Experimental results

compound	unit cell volume (experimental) [Å³]
Rb3SiF7 (K3SiF7 type, P4/mbm, 22 atoms per cell)	368.9
ZnI2 (tetragonal, I41/acd, 96 atoms per cell)	3576